Within rVV10, In₂AlGaTe₄ in I4̄2m, tetragonal is found to have a volume of the conventional unit cell of 509.2 Å³ and a number of atoms in the cell of 16.